First-principles data

## Cu2 In1 Se4 Zn1 (I-42m)
r2SCAN results
small-sphere absorption in water over the 400–700 nm range: 5.0 μm²/μm³
small-sphere absorption in water over the 700–1350 nm range: 17 μm²/μm³

## T2-MgAl2C2, aluminum vacancy, growth conditions giving the lowest defect formation energy
r2SCAN with HSE06 band edges results
E_form (EF at midgap): 2.88 eV

## Ca1 Nb2 O4 (Pbcm)
r2SCAN results
frequency of the strongest Raman-active phonon: 442 cm^-1
percent of the area under the Raman spectrum due to the strongest band: 27
Raman efficiency (strongest line): 680 ×10⁻⁹ per cm per sr
total Raman scattering efficiency: 2500 ×10⁻⁹ per cm per sr
Tr(ε∞)/3: 7.91

## Nb2 Rh1 S6 (C2/m), nanosheet, 1-layer-thick film
rVV10 results
cleavage energy: 0.45 J/m^2

## RbK2YF6 (P21/c)
r2SCAN results
mh at 2° to the (001) plane normal: 13 m_0
hole effective mass along the b axis: 25 m_0
valence-band hole effective mass at an angle of 2° to a: 36 m_0

## O8 P2 Pb1 Ru1 (C2/m)
HSE06 results
calculated bandgap energy: 2.05 eV

## I3 Nd1 O9 (P21/c), nitrogen on the oxygen site, Wyckoff position 4e at (0.36, 0.09, 0.95)
HSE06 results
remark: further charges may be stable; 4f levels left out
(+/3+) charge transition level above the VBM: 1.74 eV
(+/3+) charge transition level below the CBM: 3.16 eV
(0/+) charge transition level above the VBM: 1.90 eV
(0/+) charge transition level below the CBM: 3.01 eV
(-/0) charge transition level above the VBM: 2.03 eV
(-/0) charge transition level below the CBM: 2.88 eV

## cubic SrTl (110)/B3 BeTe (110)
r2SCAN+rVV10 with HSE06 band edges results
remark: this method failed a lab check: a barrier's change between two metals on one substrate
n-type SBH: 1.11 eV
p-type SBH: 1.28 eV

## layered LiNbO2
r2SCAN+rVV10 with independent particles and HSE06's gap results
polarization-dependent absorption edge shift: 0.52 eV
high-frequency dielectric constant ε∞ in the independent-particle approximation: 7.79
theoretical maximum solar cell efficiency for a film 500 nm thick: 14.1 %
abs. coeff. (589 nm): 0.00 per μm

## Co1 Ga4 Rh2 Y1 (R-3m)
r2SCAN results
DOS at EF: 0.40 per eV per atom

## Au1 Cu1 La1 Si2 (I-4m2)
r2SCAN results
(Vxx − Vyy)/Vzz at the La site: 0.00
main component Vzz of the EFG tensor at Cu: -1.48 ×10²¹ V/m²
(Vxx − Vyy)/Vzz at the Cu site: 0.00

## Ag1 Cl8 Li2 Np1 (P-1)
r2SCAN+rVV10 results
energy above the ground-state hull: 34 meV/atom
cohesive energy Ec: 3.55 eV per atom
theoretical density: 3.57 g/cc
energy of formation including the spin-orbit interaction: -1.734 eV per atom

## Ni1 O4 Pd1 Zn1 (Imma)
r2SCAN+U results
shear elastic modulus: 61.5 GPa
Young's modulus: 165 GPa
Poisson's coefficient ν: 0.34
theoretical density: 6.48 g/cc
incompressibility K: 175 GPa
universal elastic anisotropy (AU): 0.40

## CsPbTlCl6 (P312), +1% biaxial strain in the (11-20) plane
r2SCAN results
mean high-frequency relative permittivity: 2.827
long-wavelength refractive index n∞ averaged over polarisation directions: 1.681

## K2BaSnTe4 (I-42m), (110) surface
r2SCAN+rVV10 results
surface energy per unit area: 0.35 J/m^2

## MgZrAgSn (Pmmm)
r2SCAN results
perceptual lightness L*: 74
a* value: -1
b*: 1
chroma (C*ab): 1